Simulation summary

[DFT-PBE] AsI3 in R-3 (remark: it relaxed far from the starting structure): cell volume V (hexagonal axes, Z = 6) = 1048 Å³
[rev-vdW-DF2] c-BAs: cell volume V (Z = 4) = 110.2 Å³
[r2SCAN+rVV10] Cs₂ZnHfS₄ in Fddd: cell volume V (64 atoms) = 2015 Å³
[PBE+U] Mn₂V₂CrO₈ in Cmce: cell volume V = 646.9 Å³, number of atoms in the cell = 52
[DFT-r2SCAN] Zn7Al in Fm-3m: cell volume V = 468.2 Å³, number of formula units Z = 4
[DFT-PBEsol] PtIrGeSi in Pm: cell volume V (Z = 2) = 120.5 Å³
[SevenNet-l3i5 (machine-learned potential)] PtCoNiCuRu₄ in I4mm: cell volume V = 423.5 Å³, number of atoms in the cell = 32
[PET-MAD-S 1.6 (machine-learned potential)] BeZn₂SSe₂ in Imm2: cell volume V = 236.7 Å³, number of atoms in the cell = 12
[DFT-r2SCAN] ZrGeO4 in Cmmm: cell volume V = 133.8 Å³, number of atoms in the cell = 12, volume per atom = 11.15 Å³
[DFT-r2SCAN] In₂Ga₂Al₂AsSb₅ in P1: cell volume V = 358.7 Å³, number of formula units Z = 1, volume per atom = 29.89 Å³
[PBE+D4] ordered AlAs₀.₅Sb₀.₅ in P4̄m2: cell volume V = 103.7 Å³, number of atoms in the cell = 4, volume per atom = 25.93 Å³
[DFT (LDA)] HgSnS₂ in P6₃mc: cell volume V = 200.0 Å³, number of formula units Z = 2
[r2SCAN+rVV10] Sc₂CuInO₅ in P3m1: cell volume V (9 atoms) = 109.3 Å³, volume per atom = 12.15 Å³
[EAM (force field)] CoAg5 in P4/mmm: cell volume V = 96.91 Å³, number of atoms in the cell = 6
[SevenNet-0 (machine-learned potential)] stannite-type CuZn₂GaS₄: cell volume V (16 atoms) = 314.9 Å³
[DFT-r2SCAN] Y₂W₂C₃ in C2/m: cell volume V (Z = 2) = 206.8 Å³
[DFT-PBEsol] Ti₄AgCu₃ in Amm2: cell volume V = 231.6 Å³, number of atoms in the cell = 16
[DFT-r2SCAN] CuAgIn₂Te₄ in Pm: cell volume V (8 atoms) = 258.6 Å³, volume per atom = 32.32 Å³
[DFT-r2SCAN] SrAl₂SnO₆ in R32: cell volume V (hexagonal axes) = 312.2 Å³, number of formula units Z = 3
[r2SCAN+U] calcite-type FeBO₃: cell volume V (hexagonal axes, Z = 6) = 270.3 Å³
[DFT-r2SCAN] MnFe2Pb3 in Cmmm: cell volume V = 255.7 Å³, number of atoms in the cell = 12
[BLYP] Bi7Sb in R3m (remark: doubtful: it relaxed to a cell whose proportions differ from the given one's by over 8%): cell volume V (hexagonal axes) = 1013 Å³, number of formula units Z = 3, volume per atom = 42.23 Å³
[PET-MAD-S 1.6 (machine-learned potential)] BaS in R3m: cell volume V (hexagonal axes, 12 atoms) = 394.0 Å³
[r2SCAN+SOC] Zn₂InN in R3̄m: cell volume V (hexagonal axes) = 180.1 Å³, number of formula units Z = 3, volume per atom = 15.01 Å³